Computed values

NpPd2Ge2 (I4/mmm)
functional: HSE06
cell volume V: 188.2 Å³
number of formula units Z: 2

Ge<sub>2</sub>HfN<sub>4</sub> (Pm)
functional: PBEsol
volume of the conventional unit cell: 191.2 Å³
number of formula units Z: 2

AgAu<sub>3</sub>Sn<sub>4</sub>Sb<sub>4</sub> (P-43m)
functional: MACE-MPA-0 (machine-learned potential)
unit cell volume (12 atoms): 324.6 Å³

Zr<sub>4</sub>N (Cmmm)
functional: r2SCAN
unit cell volume: 196.0 Å³
number of atoms in the cell: 10
volume per atom: 19.60 Å³

Ga2BAs3 (P3m1)
functional: PBEsol
unit cell volume: 117.2 Å³
number of formula units Z: 1
volume per atom: 19.54 Å³

Ca<sub>4</sub>Ni (Ibam)
functional: r2SCAN
volume of the conventional unit cell (Z = 4): 674.8 Å³

TaZrS<sub>4</sub> (P2/m)
functional: vdW-DF-cx
cell volume V: 121.6 Å³
number of atoms in the cell: 6

SrCaVO<sub>4</sub> (I4mm)
functional: PBEsol
unit-cell volume (14 atoms): 171.6 Å³

HfMn<sub>6</sub>Sn<sub>4</sub>Ge<sub>2</sub> (P6/mmm)
functional: PBE
volume of the conventional unit cell: 209.2 Å³
number of formula units Z: 1

ZnCd<sub>4</sub>SSe<sub>4</sub> (Imm2)
functional: MACE-MPA-0 (machine-learned potential)
unit-cell volume (20 atoms): 559.9 Å³

Sr3HfMn2O9 (P-3m1)
functional: r2SCAN
volume of the unit cell: 177.1 Å³
number of atoms in the cell: 15
volume per atom: 11.80 Å³

Li15Cu8Si8 (R3m)
functional: r2SCAN
cell volume (hexagonal axes): 1136 Å³
number of atoms in the cell: 93

Cu2Ge (Pnma)
functional: r2SCAN
unit cell volume (Z = 4): 158.6 Å³
volume per atom: 13.22 Å³

Co2HfSi2 (I4/mmm)
functional: HISS
unit cell volume: 127.8 Å³
number of formula units Z: 2

AuPdSn<sub>2</sub> (P-31m)
functional: rSCAN
unit cell volume (Z = 3): 255.5 Å³
volume per atom: 21.29 Å³

Zr<sub>4</sub>InBiN<sub>2</sub> (P-6m2)
functional: r2SCAN
volume of the unit cell (8 atoms): 142.7 Å³

zirconium ditelluride (R-3m)
functional: r2SCAN+rVV10
unit cell volume (hexagonal axes): 289.9 Å³
number of atoms in the cell: 9

TiPt<sub>2</sub>S<sub>3</sub>Se<sub>3</sub> (P3m1)
functional: r2SCAN+D3(BJ)
volume of the unit cell: 182.6 Å³
number of formula units Z: 1

TiPtAl (P6<sub>3</sub>/mmc)
functional: r2SCAN
volume of the conventional unit cell: 187.1 Å³
number of formula units Z: 4

SiOBr2 (P-4)
functional: r2SCAN
unit cell volume (Z = 4): 525.0 Å³

TaNbCN (R-3m)
functional: r2SCAN
unit cell volume (hexagonal axes): 265.3 Å³
number of atoms in the cell: 24

Ca<sub>3</sub>PN (R-3c)
functional: r2SCAN+rVV10
cell volume (hexagonal axes, 30 atoms): 618.0 Å³
volume per atom: 20.60 Å³

TiZr<sub>2</sub>Al (R-3m)
functional: SevenNet-l3i5 (machine-learned potential)
unit cell volume (hexagonal axes): 239.1 Å³
number of formula units Z: 3

Y<sub>3</sub>Si<sub>2</sub> (P4/mbm)
functional: r2SCAN
unit cell volume: 238.6 Å³
number of atoms in the cell: 10